Computed values

Q: What does r²SCAN with HSE06 band edges give for Dy(Ga) in GaAl7O12 (space group R-3, no. 148)?
A: The emission FWHM at 300 K for electron capture in charge state +1 is 0.89 eV.

Task: estimate the r²SCAN with HSE06 band edges result for Nb on Mo's site in MoO3 (space group P63/m).
Answer: emission FWHM at 300 K for electron capture in charge state 0 0.68 eV

Q: What does r²SCAN with HSE06 band edges give for C(O) in barium metaniobate (space group Pbam, no. 55) (4h site at (0.2, 0.54, 0.5)) (remark: further charges may be stable)?
A: The emission FWHM at 300 K for hole capture in charge state +2 is 0.75 eV.

Q: What does r²SCAN with HSE06 band edges give for Ag(La) in hexagonal lanthana (remark: further charges may be stable)?
A: The emission FWHM at 300 K for electron capture in charge state 0 is 0.72 eV.

Task: estimate the r²SCAN with HSE06 band edges result for La(Ca) in double perovskite calcium magnesium tungstate (remark: further charges may be stable).
Answer: emission FWHM at 300 K for hole capture in charge state 0 0.67 eV

Task: estimate the DFT-HSE06 result for Tm(Sc) in ScAl7N8 (space group Cm, no. 8).
Answer: emission FWHM at 300 K for electron capture in charge state +1 0.59 eV

Q: What does r²SCAN+rVV10 with HSE06 band edges give for Fe(Zn) in BaCaZnP2 (space group Cmc2_1, no. 36)?
A: The emission FWHM at 300 K for electron capture in charge state +1 is 0.27 eV.